| crystal | symmetry | theory | remark | result | experiment |
|---|---|---|---|---|---|
| Cs₂F₇KV₂ | I4/mmm, No. 139 | r2SCAN+U | - | distance to the convex hull 8 meV per atom; density 4.39 g/cm³ | - |
| F₆PuRb₃ | C2, No. 5 | r2SCAN meta-GGA | - | distance to the convex hull 36 meV per atom; cohesive energy 4.47 eV per atom; density 4.65 g/cm³; SOC-corrected formation energy -3.380 eV per atom | - |
| CdCeCl₆K | P3̄1c, No. 163 | r2SCAN+U | - | distance to the convex hull 37 meV per atom; density 2.91 g/cm³ | - |
| F₇SrTa | P2₁/m, No. 11 | r2SCAN meta-GGA | - | distance to the convex hull 0.0 meV per atom; cohesive energy 5.60 eV per atom; density 5.66 g/cm³; SOC-corrected formation energy -3.826 eV per atom | - |
| CCoFe₂Mg | P4/mmm, No. 123 | r2SCAN meta-GGA | - | distance to the convex hull 221 meV per atom; cohesive energy 4.55 eV per atom; density 5.93 g/cm³ | - |
| As₄F₁₈Fe | P2₁/c, No. 14 | r2SCAN+U+rVV10 | - | distance to the convex hull 4 meV per atom; density 3.70 g/cm³ | - |
| AlNi₁₄W | P4/mmm, No. 123 | r2SCAN meta-GGA | - | distance to the convex hull 31 meV per atom; cohesive energy 4.89 eV per atom; density 9.82 g/cm³; SOC-corrected formation energy -0.095 eV per atom | - |
| C₁₄H₁₄B₂N₂O₁₂Pt | P1̄, No. 2 | r2SCAN+rVV10 | - | distance to the convex hull 231 meV per atom; cohesive energy 5.19 eV per atom; density 2.40 g/cm³; SOC-corrected formation energy -0.678 eV per atom | - |
| AgBiCl₆Mn | P3̄1c, No. 163 | r2SCAN+U+rVV10 | - | distance to the convex hull 11 meV per atom; density 4.27 g/cm³; SOC-corrected formation energy -1.131 eV per atom | - |
| Tl3CuF6 | I4/mmm | r2SCAN+U | - | distance to the convex hull 79 meV per atom; density 7.89 g/cm³; SOC-corrected formation energy -1.834 eV per atom | - |
| Ag4CoF7 | P-1 | r2SCAN+U | - | distance to the convex hull 35 meV per atom; density 6.24 g/cm³ | - |
| Br₆CeNa₂Rb | R3, No. 146 | r2SCAN+U | - | distance to the convex hull 33 meV per atom; density 3.54 g/cm³ | - |
| CCl₂Lu₂ | R3̄m, No. 166 | r2SCAN+rVV10 | - | distance to the convex hull 0.0 meV per atom; cohesive energy 5.78 eV per atom; density 7.18 g/cm³ | - |
| F₈HgNa₂Y | P1̄, No. 2 | r2SCAN meta-GGA | - | distance to the convex hull 47 meV per atom; cohesive energy 4.06 eV per atom; density 5.06 g/cm³; SOC-corrected formation energy -2.916 eV per atom | - |
| Li2Ni3RhO8 | C2/m | r2SCAN+U | - | distance to the convex hull 16 meV per atom; density 5.11 g/cm³ | - |
| TlCuGaF6 | C2 | r2SCAN+U | - | distance to the convex hull 26 meV per atom; density 5.18 g/cm³; SOC-corrected formation energy -2.343 eV per atom | - |
| FeNO | I4/mmm, No. 139 | r2SCAN meta-GGA | - | distance to the convex hull 151 meV per atom; cohesive energy 4.93 eV per atom; density 4.51 g/cm³ | - |
| PuCm₂O₆ | P3̄m1, No. 164 | r2SCAN meta-GGA | One compound that might be among its lowest competing phases, Pu9CmO20 (structure by analogy, space group P-1, with 30 atoms in its primitive cell), went uncalculated, so the energy above the hull may be too low | distance to the convex hull 0.0 meV per atom | - |
| S₆Sc₂Tl₂U | C2/m, No. 12 | r2SCAN+rVV10 | - | distance to the convex hull 31 meV per atom; cohesive energy 5.05 eV per atom; density 5.42 g/cm³; SOC-corrected formation energy -1.601 eV per atom | - |
| Cl₈KNp₂Rb | P1̄, No. 2 | r2SCAN+rVV10 | - | distance to the convex hull 75 meV per atom; cohesive energy 4.25 eV per atom; density 4.14 g/cm³; SOC-corrected formation energy -2.367 eV per atom | - |
| Nb₂Se₄Si | P2₁/c, No. 14 | r2SCAN+rVV10 | - | distance to the convex hull 0.0 meV per atom; cohesive energy 5.07 eV per atom; density 5.84 g/cm³ | - |
| Cd₂O₇P₂ | P1̄, No. 2 | r2SCAN meta-GGA | - | distance to the convex hull 0.0 meV per atom; cohesive energy 4.75 eV per atom; density 4.93 g/cm³ | density 4.97 g/cm³ |
| O₂S₂Tl₂U | C2/m, No. 12 | r2SCAN+rVV10 | - | distance to the convex hull 61 meV per atom; cohesive energy 4.94 eV per atom; density 7.66 g/cm³; SOC-corrected formation energy -1.690 eV per atom | - |
| Cr₃Li₄O₁₆Sn₂Ti₃ | Cm, No. 8 | r2SCAN+U | - | distance to the convex hull 21 meV per atom; density 4.68 g/cm³; SOC-corrected formation energy -2.575 eV per atom | - |
| Cu₄O₉P₂ | Pnma, No. 62 | r2SCAN+U | - | distance to the convex hull 3 meV per atom; density 4.48 g/cm³ | - |
| Cl₆InNaRb₂ | Fm3̄m, No. 225 | r2SCAN+rVV10 | - | distance to the convex hull 7 meV per atom; cohesive energy 3.32 eV per atom; density 3.13 g/cm³ | - |
| SrMgVF6 | P-31c | r2SCAN+U | - | distance to the convex hull 29 meV per atom; density 3.59 g/cm³ | - |
| CrGa₂O₆V | R3, No. 146 | r2SCAN+U | - | distance to the convex hull 33 meV per atom; density 5.70 g/cm³ | - |
| CeBr3 | Cmcm | r2SCAN+rVV10 | - | distance to the convex hull 8 meV per atom; cohesive energy 4.37 eV per atom; density 5.24 g/cm³ | CeBr3 (P63/m): density 5.18 g/cm³ |
| AgO₅PaSi | C2/c, No. 15 | r2SCAN meta-GGA | - | distance to the convex hull 32 meV per atom; cohesive energy 6.33 eV per atom; density 6.14 g/cm³; SOC-corrected formation energy -2.829 eV per atom | - |
| AsO₂Tl | Cc, No. 9 | r2SCAN+rVV10 | - | distance to the convex hull 0.0 meV per atom; cohesive energy 3.95 eV per atom; density 7.05 g/cm³; SOC-corrected formation energy -1.131 eV per atom | - |
| As₃CsHf₂O₁₂ | R3̄c, No. 167 | r2SCAN meta-GGA | - | distance to the convex hull 0.0 meV per atom; cohesive energy 5.43 eV per atom; density 5.15 g/cm³; SOC-corrected formation energy -2.313 eV per atom | - |